{"formula": "amorphous Ge36S64", "xc": "r2SCAN+rVV10", "remark": "a learned potential made the glass", "mean Born charge (Ge) [e]": 2.48, "mean Born charge (S) [e]": -1.39}
{"formula": "amorphous B₀.₄₅N₀.₄₅C₀.₁ (density 1.925 g/cm³)", "xc": "r2SCAN+rVV10", "remark": "a learned potential made the glass", "mean Born charge (B) [e]": 2.02, "mean Born charge (C) [e]": 0.02, "mean Born charge (N) [e]": -2.02}
{"formula": "amorphous Si₀.₆₃Ge₀.₂₅Zr₀.₁₂O₂", "xc": "r2SCAN+rVV10", "remark": "a learned potential made the glass; the cells have voids", "mean Born charge (Ge) [e]": 3.30, "mean Born charge (O) [e]": -1.72, "mean Born charge (Si) [e]": 3.32, "mean Born charge (Zr) [e]": 4.31}
{"formula": "amorphous S₀.₅₁Ge₀.₄₉", "xc": "r2SCAN+rVV10", "remark": "a learned potential made the glass", "mean Born charge (Ge) [e]": 2.22, "mean Born charge (S) [e]": -2.14}
{"formula": "amorphous In₀.₅₅Zn₀.₂₄Sn₀.₂₁Ox", "xc": "r2SCAN+rVV10", "remark": "a learned potential made the glass", "mean Born charge (In) [e]": 3.26, "mean Born charge (O) [e]": -2.13, "mean Born charge (Sn) [e]": 4.00, "mean Born charge (Zn) [e]": 2.17}
{"formula": "HfO2-Al2O3-ZrO2 glass (22 mol% Al2O3 and 15.9 mol% ZrO2, balance HfO2)", "xc": "r2SCAN+rVV10", "remark": "a learned potential made the glass", "mean Born charge (Al) [e]": 2.99, "mean Born charge (Hf) [e]": 4.85, "mean Born charge (O) [e]": -2.29, "mean Born charge (Zr) [e]": 4.87}
{"formula": "amorphous zirconium aluminum hafnium yttrium oxynitride (Al/(Zr+Al+Hf+Y) = 0.31, Hf/(Zr+Al+Hf+Y) = 0.11, Y/(Zr+Al+Hf+Y) = 0.11, N/(N+O) = 0.45)", "xc": "r2SCAN+rVV10", "remark": "a learned potential made the glass", "mean Born charge (Al) [e]": 2.85, "mean Born charge (Hf) [e]": 4.71, "mean Born charge (N) [e]": -3.10, "mean Born charge (O) [e]": -2.54, "mean Born charge (Y) [e]": 3.90, "mean Born charge (Zr) [e]": 4.79}
{"formula": "amorphous Al₀.₅₅Ca₀.₂₆P₀.₁₉O₁.₅₆", "xc": "r2SCAN+rVV10", "remark": "a learned potential made the glass", "mean Born charge (Al) [e]": 2.65, "mean Born charge (Ca) [e]": 2.40, "mean Born charge (O) [e]": -1.75, "mean Born charge (P) [e]": 3.43}
{"formula": "amorphous Zn51Si30W19 oxide", "xc": "r2SCAN+rVV10", "remark": "a learned potential made the glass", "mean Born charge (O) [e]": -1.79, "mean Born charge (Si) [e]": 3.28, "mean Born charge (W) [e]": 4.68, "mean Born charge (Zn) [e]": 2.21}
{"formula": "amorphous Te₀.₆Ge₀.₂₈Se₀.₁₂", "xc": "r2SCAN+rVV10", "remark": "a learned potential made the glass", "mean Born charge (Ge) [e]": 2.15, "mean Born charge (Se) [e]": -1.94, "mean Born charge (Te) [e]": -0.59}
{"formula": "amorphous La₀.₅₈Hf₀.₄₂O₁.₇₁", "xc": "r2SCAN+rVV10", "remark": "a learned potential made the glass", "mean Born charge (Hf) [e]": 4.77, "mean Born charge (La) [e]": 4.15, "mean Born charge (O) [e]": -2.57}
{"formula": "amorphous Hf64Lu30Ti6 oxide", "xc": "r2SCAN+rVV10", "remark": "a learned potential made the glass", "mean Born charge (Hf) [e]": 4.90, "mean Born charge (Lu) [e]": 3.79, "mean Born charge (O) [e]": -2.45, "mean Born charge (Ti) [e]": 4.59}